First-principles data

DFT (r2SCAN) run on Ca₃Ga₂Sn₄ in C2/m, No. 12 finished: heat of formation = -0.50 eV per atom
DFT (r2SCAN) run on MgRh₂SnO₆ in R3, No. 146 finished: electron effective mass for density of states calculations = 3.6 m0, conduction-band effective DOS at room temperature = 1.7e+20 per cm³, energy separation to the next conduction band = 0.52 eV, hole effective mass = 3.6 m0, density of states effective mass of holes = 11 m0, effective density of states in the valence band at room temperature = 9.5e+20 per cm³
r2SCAN+rVV10 run on C₂₀H₂₆CoF₈N₄O₁₀ in P-1, No. 2 finished: theoretical smallest direct band-gap energy Eg,dir = 1.89 eV
DD-RSH-CAM run on Ge₃TiO₈ in Pmmm, No. 47 finished: theoretical band gap Eg = 4.51 eV
DFT (r2SCAN) run on alpha-MoB₂, -1.5% biaxial strain in the (11-20) plane finished: electronic density of states near the Fermi level (within about 0.2 eV) = 0.460 states/eV per atom, average electron speed at the Fermi level = 6.878 10⁵ m/s, total energy per atom referenced to zero strain = 8.026 meV/atom, mean in-plane stress σ∥ (positive = tensile) = -10.12 GPa
DFT (r2SCAN) run on CoPd₃ in P-6m2, No. 187 finished: theoretical band gap Eg = 0.00 eV
r2SCAN+rVV10 run on LaAtCl2 in P21/m finished: me* (7° from [101]) = 25 m0, electron effective mass along the b axis = 38 m0, [10−1]-direction electron mass = 44 m0
DFT (r2SCAN) run on Tm6Fe2Al in Immm finished: shear modulus G = 34 GPa, Young's modulus E = 85 GPa
DFT (PBEsol) run on A15 V₃Pd, point defect Zn_V, 16.7% Zn finished: electronic density of states near the Fermi level (within about 0.4 eV) = 1.062 states/eV per atom
DFT (r2SCAN) run on ordered Hg₀.₅Zn₀.₅Se in P3m1, No. 156, on the lattice of HgZnS2 (remark: without LO-TO splitting) finished: highest-frequency Γ mode without LO–TO splitting = 273 cm-1
r2SCAN+rVV10 run on C10H15N5O4 in P21 finished: K0 = 19 GPa
r2SCAN+rVV10 run on RbLaNb2O7 in Imma finished: calculated density = 5.24 g/cc, E_hull (compound itself excluded from the hull) = 9 meV/atom, cohesive energy = 6.64 eV per atom
DFT (r2SCAN) run on Ca₂PtRhO₆ in C2/m, No. 12, at 600 K finished: third-order force as a percentage of the second-order force for classical thermal displacements = 20, Γ_4ph as a percentage of Γ_total for heat-carrying phonons = 7, coherences' conductivity κC as a percentage of total lattice thermal conductivity = 5
DFT (r2SCAN) run on ZnSn4Se5 in R-3m finished: heat of formation = -0.41 eV per atom
DFT (r2SCAN) run on Ba₃InGaSi₂ in Imm2, No. 44 finished: plasma frequency = 2.18 eV, root mean square (RMS) electron velocity on the Fermi surface = 3.87 ×10⁵ m/s, ρ0 × λ = 42.0 ×10⁻¹⁶ Ω m², lowest free-carrier plasma energy = 0.69 eV, largest principal plasma frequency = 3.08 eV, best-axis ρλ = 22.2 ×10⁻¹⁶ Ω m²
DFT (r2SCAN) run on La₂FeCo₃Si₄ in P-4m2, No. 115 finished: maximum sphere-projected spin moment = 1.96 Bohr magnetons